Simulation summary

WRu [R-3m] was studied in PBE, where its unit cell volume (hexagonal axes, 6 atoms) equals 90.49 Å³.
half-Heusler LuNiSb [F-43m] was studied in r²SCAN, where its volume of the unit cell (Z = 4) equals 241.2 Å³ and its volume per atom equals 20.10 Å³.
indium gallium nitride (InGaN2) [Pmn21] was studied in MACE-MPA-0+D3(BJ) (machine-learned potential), where its unit cell volume equals 107.1 Å³, its number of formula units Z equals 2 and its volume per atom equals 13.38 Å³.
Within HSE06+D3, yttrium aluminum sulfide (Y3AlS6) [Cmc21] is found to have a volume of the conventional unit cell (40 atoms) of 871.2 Å³.
silver silicide (AgSi4) [Fmmm] was studied in PET-MAD-S 1.6 (machine-learned potential), where its cell volume V equals 357.2 Å³, its number of atoms in the cell equals 20 and its volume per atom equals 17.86 Å³.
Y2CuAgSn [Pm] was studied in PBEsol, where its unit cell volume equals 108.6 Å³, its number of formula units Z equals 1 and its volume per atom equals 21.72 Å³.
Within r²SCAN, antiperovskite Fe3PdN is found to have a cell volume of 57.20 Å³ and a number of formula units Z of 1.
PdPb2Zn intermetallic [Pmm2] was studied in MACE-MPA-0 (machine-learned potential), where its unit cell volume (Z = 1) equals 96.39 Å³ and its volume per atom equals 24.10 Å³.